Compound	Space group	System	Theory	Remark	Result
LaBiGeO5	Pbca	-	r2SCAN meta-GGA	-	n(Bi 6p) per atom summed over filled states 1.4; Bi 6p-band center vs. VBM (occupied states) -2.95 eV; n(Ge 4s) per atom summed over filled states 0.5; Ge 4s-band center vs. VBM (occupied states) -6.30 eV; n(Ge 4p) per atom summed over filled states 1.0; Ge 4p-band center vs. VBM (occupied states) -3.45 eV
Sr3SbN	P63/mmc, no. 194	-	r2SCAN+rVV10	-	linear pressure coefficient of Eg -8.9 meV/GPa; theoretical band-gap deformation potential dE_g/d ln V 0.32 eV; theoretical V(∂Eg^dir/∂V) -1.86 eV; bulk modulus 36.3 GPa
MgPdPtAu	Pmmm, no. 47	-	r2SCAN meta-GGA	-	ε1 at 633 nm -3.3; imaginary permittivity ε″ at 633 nm 24
ordered Hf0.5Zr0.5O2	Pc, no. 7	Y_{Zr}–Ta_{Hf} complex, an ordered alloy	HSE06 hybrid DFT	some electrons of Ta_Hf–Y_Zr(-3) may be the host's own	metastable ε(-3/-2) − Ev 5.15 eV; metastable Ec − ε(-3/-2) 0.43 eV
Na2Al2O(BO3)2	Cc, no. 9	-	HSE06 hybrid DFT	-	theoretical Eg^dir 6.52 eV; theoretical SOC-corrected band gap 6.35 eV
Zr2W3Re	R-3m, no. 166	-	r2SCAN meta-GGA	-	incompressibility 235 GPa
PrUO4	R-3m, no. 166	-	HSE06 hybrid DFT	4f levels left out	theoretical band gap Eg 2.79 eV
AuGaTe2	I-42d, no. 122	-	HSE06 hybrid DFT	-	theoretical band gap Eg 0.22 eV
Cu6Zn5In	Cmmm, no. 65	-	r2SCAN meta-GGA	-	volume-normalized absorption cross section of a small nanosphere in water (400–700 nm) 20 μm²/μm³; volume-normalized absorption cross section of a small nanosphere in water (700–1350 nm) 0.92 μm²/μm³
KUO3	Pm-3m, no. 221	-	HSE06 hybrid DFT	without scattering by spins	aa component of the lattice thermal conductivity tensor at 300 K (phonon Boltzmann equation, DFT-HSE06) 6.60 W/m·K; lattice thermal conductivity along the b axis at 300 K from the Boltzmann transport equation with HSE06 6.60 W/m·K; HSE06 lattice thermal conductivity κ_lat in the c direction at 300 K from the phonon Boltzmann equation 6.60 W/m·K; mean phonon thermal conductivity κph at 300 K for isotopically pure material (Boltzmann transport, HSE06) 6.62 W/m·K; κph at 300 K along the most thermally conductive direction, from the BTE at the HSE06 level 6.60 W/m·K
C7H9CoNO7	P-1, no. 2	-	r2SCAN+U+rVV10	-	hull distance 128 meV atom⁻¹; calculated density 2.12 g cm⁻³
NaGeCl3	P21/c, no. 14	-	r2SCAN+rVV10	-	m*e (∥ layers) 0.56 m₀; electron effective mass mn* (density of states) 3.3 m₀; effective density of states for electrons at T = 300 K 1.5e+20 per cm³; gap to the next-higher conduction band 0.00 eV; effective mass of holes 1.2 m₀; in-plane hole effective mass 1.0 m₀